DFT results

Within HSE06, libethenite-type cobalt hydroxyphosphate is found to have a high-frequency dielectric constant of 2.90, an index of refraction of 1.70, a double refraction of 0.030, a reflectance R (hν < E$_{g}$) of 0.068 and a clamped-ion polarisability of 9.37 Å³ per formula unit.

Within r2SCAN and r2SCAN+rVV10, Sr$_{4}$OI$_{6}$ (P6$_{3}$mc) is found to have a high-frequency dielectric constant of 3.92, an ionic permittivity of 5.12, an index of refraction of 1.98, a double refraction of 0.001, a reflectance R (hν < E$_{g}$) of 0.108 and a clamped-ion polarisability of 45.0 Å³ per formula unit.

Li3B7O12 (P-1) was studied in HSE06, where its high-frequency dielectric constant equals 2.40, its index of refraction equals 1.55, its double refraction equals 0.051, its reflectance R (hν < E$_{g}$) equals 0.047 and its clamped-ion polarisability equals 15.7 Å³ per formula unit.

Within HSE06, TbAg(C2O4)(SO4)·H2O (C2/m) is found to have a high-frequency dielectric constant of 2.72, an index of refraction of 1.65, a double refraction of 0.092, a reflectance R (hν < E$_{g}$) of 0.060 and a clamped-ion polarisability of 16.4 Å³ per formula unit.

erbium manganite (Pnma) was studied in r2SCAN+U and HSE06, where its high-frequency dielectric constant equals 4.90, its ionic permittivity equals 12.2, its index of refraction equals 2.21, its double refraction equals 0.084, its reflectance R (hν < E$_{g}$) equals 0.143 and its clamped-ion polarisability equals 7.50 Å³ per formula unit.

Within HSE06, ErCrO$_{4}$ (I4$_{1}$22) is found to have a high-frequency dielectric constant of 4.11, an index of refraction of 2.03, a double refraction of 0.221, a reflectance R (hν < E$_{g}$) of 0.115 and a clamped-ion polarisability of 9.34 Å³ per formula unit.

Within HSE06, MgTiRhGa (F-43m) is found to have a high-frequency dielectric constant of 20.0, an index of refraction of 4.48, a double refraction of 0.000, a reflectance R (hν < E$_{g}$) of 0.403 and a clamped-ion polarisability of 12.3 Å³ per formula unit.

Within HSE06, columbite-type calcium metaniobate (using the r²SCAN-relaxed structure) (remark: on the structure from r²SCAN) is found to have a high-frequency dielectric constant of 4.12.

BaNb$_{2}$O$_{3}$(PO$_{4}$)$_{2}$ (R$\bar{3}$c) was studied in HSE06, where its high-frequency dielectric constant equals 3.56, its index of refraction equals 1.89, its double refraction equals 0.075, its reflectance R (hν < E$_{g}$) equals 0.094 and its clamped-ion polarisability equals 24.3 Å³ per formula unit.

Bi2(SO4)3 (C2/c) was studied in HSE06, where its high-frequency dielectric constant equals 2.70, its index of refraction equals 1.64, its double refraction equals 0.032, its reflectance R (hν < E$_{g}$) equals 0.059 and its clamped-ion polarisability equals 25.3 Å³ per formula unit.

Within r2SCAN+U and HSE06, CrBO3 (R-3c) is found to have a high-frequency dielectric constant of 4.06, an ionic permittivity of 3.83, an index of refraction of 2.02, a double refraction of 0.091, a reflectance R (hν < E$_{g}$) of 0.113 and a clamped-ion polarisability of 5.23 Å³ per formula unit.

Within HSE06, manganese(II) perrhenate (C2/m) is found to have a high-frequency dielectric constant of 3.28, an index of refraction of 1.81, a double refraction of 0.100, a reflectance R (hν < E$_{g}$) of 0.083 and a clamped-ion polarisability of 16.5 Å³ per formula unit.

tantalum dioxide (I4$_{1}$/a) was studied in HSE06, where its high-frequency dielectric constant equals 6.81, its index of refraction equals 2.61, its double refraction equals 0.265, its reflectance R (hν < E$_{g}$) equals 0.199 and its clamped-ion polarisability equals 5.53 Å³ per formula unit.

Within HSE06, CrPSeS$_{3}$ (C2/m) is found to have a high-frequency dielectric constant of 6.52, an index of refraction of 2.55, a double refraction of 0.659, a reflectance R (hν < E$_{g}$) of 0.191 and a clamped-ion polarisability of 19.4 Å³ per formula unit.

lithium hexafluorophosphate (R$\bar{3}$) was studied in r2SCAN, where its high-frequency dielectric constant equals 1.88, its ionic permittivity equals 3.13, its index of refraction equals 1.37, its double refraction equals 0.000, its reflectance R (hν < E$_{g}$) equals 0.025 and its clamped-ion polarisability equals 4.64 Å³ per formula unit.